First-principles data

Task: estimate the r2SCAN result for Ta3Ru (Immm).
Answer: shear modulus 94.5 GPa, Young's modulus 250 GPa, Poisson ratio 0.32, density 15.9 g/cm³, hydrostatic bulk modulus 238 GPa and universal anisotropy index 0.05